orthorhombic In2Ba2O5; r²SCAN; unit cell volume (36 atoms) 613.2 Å³
YZn2MoO6 (P-1); r²SCAN; unit cell volume (Z = 2) 243.2 Å³; volume per atom 12.16 Å³
Bi2Sn3Se3Te3 (C2/m); r²SCAN; unit cell volume 687.5 Å³; number of atoms in the cell 22
tin germanide (Sn3Ge11) (R3m); r²SCAN; unit cell volume (hexagonal axes) 1068 Å³; number of formula units Z 3
TiSiO4 (Cmmm); r²SCAN; unit cell volume (12 atoms) 109.4 Å³
Pb3CdTe4 (Imma); r²SCAN; unit cell volume 1067 Å³; number of formula units Z 4
HgCsBrCl2 (P4/mmm); r²SCAN; unit cell volume 159.2 Å³; number of formula units Z 1; volume per atom 31.85 Å³
intermetallic LaNi (Cmcm); r2SCAN+rVV10; unit cell volume 178.1 Å³; number of formula units Z 4